DFT results

compound; space group; method; result
In2AlBi3; I-4m2; r2SCAN+rVV10; "unit cell volume 429.0 Å³; number of formula units Z 2"
HfZr3O8; P2; GGA-PBE; "unit cell volume 151.9 Å³; number of formula units Z 1"
Tb4Fe3B6; C2/m; GGA-PBE; "unit cell volume 357.5 Å³; number of atoms in the cell 26"
Ag4In3GaO8; P-3m1; r²SCAN; "unit cell volume 224.7 Å³; number of formula units Z 1; volume per atom 14.04 Å³"
AuZrF6; P-1; r2SCAN+rVV10; "unit cell volume 118.3 Å³; number of atoms in the cell 8"
YHfN; P-6m2; GGA-PBEsol; "unit cell volume 102.5 Å³; number of atoms in the cell 6; volume per atom 17.08 Å³"
CdGeO3; R-3c; WC; unit cell volume (hexagonal axes, 30 atoms) 317.9 Å³
quadruple perovskite CaCu3Fe4O12; Im-3; r²SCAN; "unit cell volume 378.8 Å³; number of formula units Z 2; volume per atom 9.470 Å³"
tetragonal zircon bismuth vanadate; -; r²SCAN; "unit cell volume 343.6 Å³; number of formula units Z 4"
Cu2TaO4; P-1; r2SCAN+U+rVV10; "unit cell volume 157.6 Å³; number of formula units Z 2; volume per atom 11.26 Å³"
Na2AgIn3; Pmm2; r2SCAN+rVV10; unit cell volume (Z = 1) 142.0 Å³
TaAgPtZn; I-4m2; optB86b-vdW; unit cell volume (Z = 2) 127.7 Å³